Calculations on Mg₆AgAu₃ (space group #11) with DFT (r2SCAN) yield a minimum magnesium–gold bond distance d_min of 2.72 angstrom, a minimum magnesium–silver bond distance d_min of 2.79 angstrom and a distance between nearest magnesium atoms of 2.92 angstrom. With r2SCAN+rVV10, we obtain for Cs₆H₅Br (space group #12) a minimum cesium–hydrogen bond distance d_min of 3.01 angstrom and a minimum cesium–bromine bond distance d_min of 3.48 angstrom. Calculations on NaEr(SO4)2 (space group P21/m) with DFT (r2SCAN) yield a minimum sulfur–oxygen bond distance d_min of 1.45 angstrom, a minimum erbium–oxygen bond distance d_min of 2.23 angstrom and a minimum sodium–oxygen bond distance d_min of 2.27 angstrom. With DFT (r2SCAN), we obtain for W₅Ge₃ (space group #140) a distance between nearest germanium atoms of 2.51 angstrom, a distance between nearest tungsten atoms of 2.51 angstrom and a minimum tungsten–germanium bond distance d_min of 2.58 angstrom. With DFT (r2SCAN), we obtain for SrAuF6 (space group P-1) a minimum gold–fluorine bond distance d_min of 1.94 angstrom and a minimum strontium–fluorine bond distance d_min of 2.56 angstrom. Calculations on Fr₂CuAmCl₆ (space group #225) with r2SCAN+rVV10 yield a minimum copper–chlorine bond distance d_min of 2.51 angstrom, a minimum americium–chlorine bond distance d_min of 2.73 angstrom and a minimum francium–chlorine bond distance d_min of 3.71 angstrom. With r2SCAN+rVV10, we obtain for C₉H₁₄N₄NiS₄ (space group #2) a minimum carbon–hydrogen bond distance d_min of 1.09 angstrom, a minimum carbon–nitrogen bond distance d_min of 1.29 angstrom, a minimum carbon–sulfur bond distance d_min of 1.72 angstrom and a minimum nickel–nitrogen bond distance d_min of 1.88 angstrom. With r2SCAN+rVV10, we obtain for Na2AgSbCl6 (space group R3) a minimum antimony–chlorine bond distance d_min of 2.67 angstrom, a minimum silver–chlorine bond distance d_min of 2.68 angstrom and a minimum sodium–chlorine bond distance d_min of 2.72 angstrom.